Simulation summary

[r2SCAN meta-GGA] PdBaF4 (No. 140): crystallographic density D_x = 5.11 g/cc, formation energy with respect to competing phases = -9 meV atom⁻¹, cohesive energy (E_coh) = 4.43 eV per atom; vs measured: density 5.17 g/cm³ (KBrF4 type, pycnometry)
[r2SCAN meta-GGA] ThMnSe3 (No. 63): crystallographic density D_x = 7.17 g/cc, formation energy with respect to competing phases = 7 meV atom⁻¹, cohesive energy (E_coh) = 4.94 eV per atom
[r²SCAN with spin-orbit coupling] Tl3CsTe2 (No. 156): CB-edge spin splitting Δ_c from r2SCAN = 0.000 meV, proportion of spin along one axis at the top of the valence band (r2SCAN meta-GGA) = 50 %, valence-band-edge spin splitting calculated with r²SCAN = 64 meV, CBM Rashba splitting parameter calculated with r²SCAN = 0.02 eV Å, Rashba parameter at the VBM (r2SCAN) = 1.15 eV Å
[r²SCAN+U] CrCoSr2O5 (No. 46): calculated E_g = 1.01 eV
[r²SCAN+rVV10] CsInCrSe3 (Cmcm): magnetic moment per atom = 0.00 μB per atom
[r2SCAN meta-GGA] tetragonal Heusler SnFeRh2: B_0 = 200 GPa
[DFT-LDA] ordered MgS0.5Se0.5 (No. 123), -0.75% uniaxial strain along [110]: hole eff. mass (directional harmonic avg.) = 0.400 m_0
[r2SCAN meta-GGA] Ga3AsP2 (No. 156): magnetic moment per atom = 0.00 μB per atom
[GGA-PBE] bismuth niobate(010) slab (No. 13), 11.5 Å film: E_vac − E_VBM = 7.01 eV
[r2SCAN meta-GGA] platinum digermanide (No. 225): crystallographic density D_x = 10.38 g/cc, cohesive energy (E_coh) = 4.75 eV per atom, DOS at the Fermi level = 0.368 per eV per atom
[r²SCAN+U] KCuNiF6 (R-3m): V/N = 12.9 Å³ per atom
[HSE06 hybrid DFT] AgBF5 (No. 85): calculated direct band gap = 2.88 eV
[r2SCAN meta-GGA] Na4HgZnIn2 (P-4m2), no spin: V/N = 22.9 Å³ per atom
[GGA-PBEsol] rosiaite (lead metaantimonate): hole eff. mass (directional harmonic avg.) = 0.672 m_0
[PET-OMat-S (machine-learned potential)] AgSb (No. 156) (remark: doubtful: it relaxed to a cell whose proportions differ from the given one's by over 8%): E_form = 0.17 eV per atom
[r2SCAN meta-GGA] spinel cadmium gallate (No. 227): optical dielectric constant calculated with r2SCAN = 4.11